Computed values

compound; symmetry; functional; result
C4H8ClN3O; P21/c; r2SCAN+rVV10; "hole effective mass at 3 degrees from the crystallographic a direction 5.3 m_0; hole mass along the b-axis 6.4 m_0; hole effective mass mh* at 3° from the (001) normal 48 m_0"
Rb2LiTiSb2 (rubidium lithium titanium antimonide); Ibam; r2SCAN+rVV10; "effective hole mass along the crystallographic c axis 9.1 m_0; hole mass along the b-axis 14 m_0"